At the GGA-PBEsol level, AlInTeS$_5$ in P1, triclinic shows a volume of the unit cell of 201.8 Å³ and a number of formula units Z of 1.

At the r2SCAN-L level, Ta$_5$W$_3$ in Im-3m, cubic shows a unit-cell volume of 276.7 Å³, a number of formula units Z of 2 and a volume per atom of 17.29 Å³.